| Crystal | Symmetry | Functional | Longest Se–X distance (X = first-shell neighbor) [Å] |
|---|---|---|---|
| orthorhombic SiSSe | #46 | HSE06+D3 | 2.268 |